First-principles data

formula	space group	theory	largest on-site spin moment [μB]	max. abs. orbital moment on a single atom [μB]
monoclinic CrSeI	P21/m	r2SCAN+SOC	3.224	0.015